1. MnCo2Zn in Imm2: r²SCAN energy above hull 41 meV/atom, cohesive energy 3.63 eV/atom, states at Fermi level 0.41 per eV per atom, unenhanced Sommerfeld coefficient 3.84 mJ/(mol K²), density 8.08 g/cm³
2. tetragonal Mg2ZrTi in P4mm: r²SCAN energy above hull 36 meV/atom, cohesive energy 3.43 eV/atom, states at Fermi level 0.54 per eV per atom, unenhanced Sommerfeld coefficient 5.12 mJ/(mol K²), density 3.65 g/cm³
3. cubic TaRhCuGa in F-43m: PBEsol+DMFT (remark: doubtful: the average over energy may be far from the value at the Fermi level itself, and can even change the other way) electronic heat capacity coefficient γ 1.796 mJ/(mol K²)
4. NF3 in P63mc: a learned potential, harmonic, on a structure that the potential relaxed and DFT didn't ratio of the lowest phonon gap's upper edge to its lower (1 if there is no gap) by a learned potential 5.74, zero-point energy by a learned potential 75.3 meV per atom, vibrational entropy at 298 K by a learned potential 130.4 J/(mol K)
5. KRhUS3 in Cmcm: r²SCAN energy above hull 47 meV/atom, cohesive energy 4.83 eV/atom, states at Fermi level 0.34 per eV per atom, unenhanced Sommerfeld coefficient 4.74 mJ/(mol K²), density 5.75 g/cm³, formation energy with spin-orbit coupling -1.406 eV/atom
6. Y3Rh5Ga2 in P4/mbm: r²SCAN energy above hull 31 meV/atom, cohesive energy 5.39 eV/atom, states at Fermi level 0.46 per eV per atom, unenhanced Sommerfeld coefficient 10.8 mJ/(mol K²), density 8.58 g/cm³
7. HfZnGaAl in Pmmm: r²SCAN energy above hull 2 meV/atom, cohesive energy 3.99 eV/atom, states at Fermi level 0.22 per eV per atom, unenhanced Sommerfeld coefficient 2.12 mJ/(mol K²), density 8.73 g/cm³, formation energy with spin-orbit coupling -0.424 eV/atom
8. La4SbAs2Se in P2/m: r2SCAN+rVV10 energy above hull 16 meV/atom, cohesive energy 5.46 eV/atom, states at Fermi level 0.28 per eV per atom, unenhanced Sommerfeld coefficient 5.36 mJ/(mol K²), density 6.18 g/cm³, formation energy with spin-orbit coupling -1.894 eV/atom
9. BaBi2Nb2O9 in Cmc21: r²SCAN vibrational entropy (50 K) 38 J/(mol K), vibrational entropy (100 K) 105 J/(mol K), vibrational entropy (200 K) 234 J/(mol K), vibrational entropy (298 K) 337 J/(mol K), vibrational entropy (600 K) 553 J/(mol K), vibrational entropy (1000 K) 724 J/(mol K)
10. BiInTe in Pnma: r2SCAN+rVV10 vibrational entropy (50 K) 33.3 J/(mol K), vibrational entropy (100 K) 70.8 J/(mol K), vibrational entropy (200 K) 117.9 J/(mol K), vibrational entropy (298 K) 146.7 J/(mol K), vibrational entropy (600 K) 198.3 J/(mol K), vibrational entropy (1000 K) 236.4 J/(mol K)
11. tetragonal CoCu3Al in I4mm: PBEsol+DMFT electronic heat capacity coefficient γ 41.505 mJ/(mol K²)
12. tetragonal LaRhPdSi2 in I-4m2: r²SCAN energy above hull 52 meV/atom, cohesive energy 5.55 eV/atom, states at Fermi level 0.72 per eV per atom, unenhanced Sommerfeld coefficient 8.50 mJ/(mol K²), density 7.53 g/cm³
13. orthorhombic In2TiO5 (indium titanate) in Pnma: r²SCAN vibrational entropy (50 K) 9.6 J/(mol K), vibrational entropy (100 K) 38.4 J/(mol K), vibrational entropy (200 K) 102.4 J/(mol K), vibrational entropy (298 K) 158.4 J/(mol K), vibrational entropy (600 K) 279.2 J/(mol K), vibrational entropy (1000 K) 376.0 J/(mol K)
14. orthorhombic Ba2Pt3Ge5 in Ibam: r²SCAN energy above hull 34 meV/atom, cohesive energy 4.78 eV/atom, states at Fermi level 0.36 per eV per atom, unenhanced Sommerfeld coefficient 8.5 mJ/(mol K²), density 9.59 g/cm³, formation energy with spin-orbit coupling -0.715 eV/atom
15. tetragonal Zr4NbGa3 in I4/mcm: r²SCAN energy above hull 1 meV/atom, cohesive energy 5.29 eV/atom, states at Fermi level 0.64 per eV per atom, unenhanced Sommerfeld coefficient 12.08 mJ/(mol K²), density 7.17 g/cm³
16. tetragonal V4Fe3Ru in P4/mmm: r²SCAN energy above hull 117 meV/atom, cohesive energy 4.98 eV/atom, states at Fermi level 0.90 per eV per atom, unenhanced Sommerfeld coefficient 16.96 mJ/(mol K²), density 7.75 g/cm³